{"formula": "Ga2SbAs", "sg": "I-42d", "xc": "r2SCAN+rVV10", "remark": "the crystal is unstable", "−ΔE for reaction with Mg(s) [eV per Mg atom]": 0.76}